Calculated properties

Crystal; Space group; System; Theory; Remark; Result; lab value
NiCu; P-6m2; -; r2SCAN; -; "elastic shear modulus 74 GPa; elastic modulus (E) 197 GPa"; Cu0.5Ni0.5 (alloy, Fm-3m): Young's modulus = 200 GPa (film, homogeneous annealed foil, (111) texture, in-plane, microtensile test)
Co2TaSi2; I4/mmm; -; r2SCAN; -; lowest optical phonon frequency at Γ (imaginary shown as negative) 128.4 1/cm; -
ScAlO3; Cmc2_1; -; r2SCAN; -; E_f -3.46 eV/atom; -
CdZnTe2; Cm; H_i; HSE06; -; "(1+/1-) CTL above the VBM 1.07 eV; (1+/1-) CTL below the CBM 0.76 eV"; -
CePt2AlSi; P4/nmm; -; r2SCAN; -; density of states at the Fermi level with spin-orbit coupling 0.71 per eV per atom; -
CdZnO2(100) slab; Pna2_1; 14.7 Å slab; optPBE-vdW; -; surface ionization potential (IP) 5.67 eV; -
EuAgSeF; P4/nmm; -; r2SCAN; -; compression modulus 62 GPa; -
HfTiO4; I4_1/a; Al_Ti; r2SCAN with HSE06 band edges; -; "ZPL position for electron capture by a center of charge 0 4.14 eV; structural relaxation energy after a defect of charge 0 captures an electron 1.32 eV; mean phonon energy Eph for capture of an electron by the 0 charge state 49 meV; classical energy barrier to non-radiative electron capture by the defect in charge state 0 1.51 eV; Eem (radiative e⁻ capture, initial charge 0) 2.82 eV; PL FWHM (300 K, electron capture, initial charge 0) 0.70 eV"; -
CuIn5S8; C2; -; r2SCAN; -; "mean Cu on-site force constant 54 N/m; mean In on-site force constant 157 N/m; mean S on-site force constant 129 N/m"; -
Ca2PtAl; R3m; -; r2SCAN+rVV10; -; calculated monolayer bandgap Eg 0.00 eV; -
Hg6Se4TeS; Cm; -; PBEsol; -; V/N 29.2 Å3/atom; -
Mg2InCr3S8; R-3m; -; r2SCAN; -; average spin moment per Cr atom including induced moments 3 Bohr magnetons; -
Ba4BiSbO; I4mm; electron transport; r2SCAN + SOC; The undoped crystal's own electrons and holes change the coefficient by 10 μV/K or more up to 10¹⁸ per cm³ at 900 K, and the second set's often at heavier doping and lower temperature too. Those values hang on the gap, and on giving electrons and holes the same relaxation time. r2SCAN usually makes a gap too narrow. HSE06 gives these bands a gap of 0.70 eV; maximum S²σ/τ at room temperature 4.7 ×10¹⁰ W/(m K² s); -
SnGeTe2; Pmc2_1; nanosheet, layer count 1; rVV10; -; cleavage energy 0.48 J/m2; -
MnZr2TiS6; R3; -; r2SCAN; -; "average QTAIM atomic volume of Mn 11.3 Å^3; average QTAIM atomic volume of Zr 12.7 Å^3; average QTAIM atomic volume of Ti 10.2 Å^3; average QTAIM atomic volume of S 25.9 Å^3"; -
Ti6InSb; Amm2; -; r2SCAN; -; "EFG Vzz (In) -1.31 ×10²¹ V/m²; asymmetry parameter of the electric field gradient at In 0.42; abs(CQ) for In 24.5 MHz; highest nuclear quadrupole resonance frequency of indium 4.02 MHz; EFG Vzz (Sb) 2.85 ×10²¹ V/m²; asymmetry parameter of the electric field gradient at Sb 0.74"; -
CaYIn; P6_3/mmc; -; r2SCAN; -; "hyperbolic spectral bandwidth Δ(ħω) 0.00 eV; mean interband ε″ (800–2500 nm) 28"; -
ZnBe3Te4(110) slab; P-43m; outermost layer ZnBeTe2, subsurface Be2Te2, from the bulk band edges; r2SCAN; -; surface electron affinity 3.10 eV; -
SnTaSe4; C2/m; -; r2SCAN+rVV10; -; "C44 32.2 GPa; C55 24.7 GPa; C66 21.6 GPa; C15 -9.7 GPa; C25 -7.8 GPa; C35 -26.0 GPa"; -
K2HfZrO6; Cm; -; AM05; -; calculated band gap Eg 3.44 eV; -
GaSeBr; P2_1/m; at the lattice parameters of GaSeCl; r2SCAN+D3(BJ); -; lowest optical phonon frequency at Γ (imaginary shown as negative) 44.09 1/cm; -
MgCoO3(0001) slab; R-3; 13.5 Å slab; PBEsol+DMFT; -; "maximum PM-phase persistent d-shell moment 1.010 Bohr magnetons; maximum instantaneous local moment of a d shell 1.559 Bohr magnetons"; -
In2Si2O7; C2/m; interstitial Si; r2SCAN with HSE06 band edges; further charges may be stable; PL FWHM (300 K, electron capture, initial charge +3) 0.68 eV; -
UV2; Fd-3m; Lu substituting for U, 1 in 8; r2SCAN; -; substitution energy E_sub 0.61 eV; -
TiSn(PO4)2; P2_1/m; -; r2SCAN+rVV10; -; "average QTAIM atomic volume of Ti 7.5 Å^3; average QTAIM atomic volume of Sn 21.8 Å^3; average QTAIM atomic volume of P 2.8 Å^3; average QTAIM atomic volume of O 15.2 Å^3"; -
Ca2Ni6P3; P-62m; -; r2SCAN; -; compression modulus 130 GPa; -
Y6AuSe3S2; C2/m; -; r2SCAN; -; density of states at the Fermi level with spin-orbit coupling 0.30 per eV per atom; -
K2MgSnSe4; I-4; -; r2SCAN; -; "lowest optical phonon frequency at Γ (imaginary shown as negative) 46.27 1/cm; orientationally averaged electronic relative permittivity εr,∞ 4.427; zero-frequency electronic refractive index (directional average) 2.104; Δn (ne − no) -0.065"; -
BaCaRh2N2; P-4m2; -; r2SCAN; -; "unscreened free-carrier plasma energy ħω_p 4.91 eV; minimum unscreened plasma energy over polarizations 1.69 eV; LSPR quality factor −ε′/ε″ (λ = 633 nm) 0.36; opaque-surface solar absorptance α_sol 44 %; mean interband ε″ (800–2500 nm) 16"; -
Sc3Cu2Zn3; P-62m; -; PET-OMAD-S (machine-learned potential); -; lowest optical phonon frequency at Γ (imaginary shown as negative) 91.43 1/cm; -
CsRbGeSe3; C2/m; -; r2SCAN+rVV10; -; E_f -1.05 eV/atom; -
KNi(SeO4)2; P-1; -; r2SCAN+U shifted to the HSE06 gap; -; "calculated offset of the absorption onset above the band gap 0.05 eV; direct absorption onset at α = 10 μm⁻¹ 2.71 eV; direct absorption coefficient at 589 nm 0.00 per μm; ideal PCE at 0.5 μm absorber thickness (direct transitions only) 15.7 %"; -